DFT results

| Formula | Symmetry | Case | Theory | Remark | Result |
|---|---|---|---|---|---|
| MgO | Fm-3m | Li on Mg's site next to interstitial H | PBE0 | - | association energy for Li(Mg)′ + Hᵢ• -> (Li(Mg)-Hᵢ)× (energy released on pairing) 1.24 eV; association energy for Li(Mg)′ + Hᵢ′ -> (Li(Mg)-Hᵢ)′′ (energy released on pairing) -0.31 eV |
| α-Al₂O₃ | R3̄c | pair made of the copper interstitial and a magnesium substitutional on aluminum | HSE06 | the host may rearrange around Mg_Al–Cu_i(-2); Mg_Al–Cu_i can rearrange into a lower defect; the host may rearrange around Cu_i(-1) | association energy for Mg(Al)′ + Cuᵢ′ -> (Mg(Al)-Cuᵢ)′′ (energy released on pairing) -0.09 eV |